Simulation summary

DFT-PBEsol run on Mg2YIn3 (space group Cmmm) finished: unit cell volume = 275.9 Å³, number of atoms in the cell = 12, volume per atom = 22.99 Å³
DFT-r2SCAN run on InZr3N2 (space group P63/mmc) finished: unit cell volume = 187.3 Å³, number of atoms in the cell = 12
DFT-r2SCAN run on BaP (space group Fm-3m) finished: unit cell volume (Z = 4) = 287.0 Å³, volume per atom = 35.87 Å³
DFT (LDA) run on L12 PuAl3 finished: unit cell volume (Z = 1) = 72.47 Å³
DFT (LDA) run on CsRbMgFeH6 (space group P3m1) finished: unit cell volume (10 atoms) = 144.8 Å³
DFT-PBEsol run on Ca4PBiCl2 (space group P2/m) finished: unit cell volume (8 atoms) = 218.2 Å³
DFT (LDA) run on germanium monosulfide (GeS) (space group P6_3mc) finished: unit cell volume (4 atoms) = 81.50 Å³, volume per atom = 20.37 Å³
SevenNet-0 (machine-learned potential) run on CsRbSn2Br6 (space group P4/mmm) finished: unit cell volume = 811.1 Å³, number of atoms in the cell = 20
DFT-r2SCAN run on Y4Mg3Tl (space group R-3m) finished: unit cell volume (hexagonal axes) = 655.9 Å³, number of formula units Z = 3
MACE-MPA-0 (machine-learned potential) run on Zr2MnIr2RuAl2 (space group P-4m2) finished: unit cell volume = 125.7 Å³, number of formula units Z = 1, volume per atom = 15.72 Å³
DFT-r2SCAN run on Eu(OH)2 (space group P-3m1) finished: unit cell volume = 63.20 Å³, number of atoms in the cell = 5
rev-vdW-DF2 run on α-magnesium hydride (space group P4_2/mnm) finished: unit cell volume (6 atoms) = 61.08 Å³, volume per atom = 10.18 Å³
DFT-PBEsol run on TiPt (space group Pnma) finished: unit cell volume = 122.0 Å³, number of formula units Z = 4, volume per atom = 15.25 Å³
DFT-PBE run on Ge5Si3 (space group Cm) finished: unit cell volume = 720.2 Å³, number of formula units Z = 4
r2SCAN+D4 run on KNaZnO2 (space group C2/c) finished: unit cell volume = 296.0 Å³, number of atoms in the cell = 20
r2SCAN+U run on YCr2O6 (space group P-31m) finished: unit cell volume (Z = 1) = 101.5 Å³, volume per atom = 11.28 Å³
DFT-PBEsol run on LiHNb2O6 (space group R3) finished: unit cell volume (hexagonal axes) = 288.2 Å³, number of atoms in the cell = 30, volume per atom = 9.606 Å³
r2SCAN+rVV10 run on AlSbO3S (space group C2) finished: unit cell volume (96 atoms) = 1703 Å³
SevenNet-0 (machine-learned potential) run on AuInSb (space group P4/nmm) finished: unit cell volume (6 atoms) = 156.5 Å³
PET-OMat-S (machine-learned potential) run on Co2FeAl (space group Fm-3m) finished: unit cell volume = 184.4 Å³, number of atoms in the cell = 16
r2SCAN+rVV10 run on CuZn2AlP8 (space group P2_1/c) finished: unit cell volume = 915.4 Å³, number of atoms in the cell = 48
DFT-r2SCAN run on Sr6Pt2Pd (space group P-31m) finished: unit cell volume (Z = 1) = 340.4 Å³
DFT (LDA) run on Cu8Ga (space group I4/mmm) finished: unit cell volume = 201.2 Å³, number of formula units Z = 2
DFT-PBEsol run on stannite Cu2ZnGeSe4 (space group I-42m) finished: unit cell volume (Z = 2) = 344.0 Å³, volume per atom = 21.50 Å³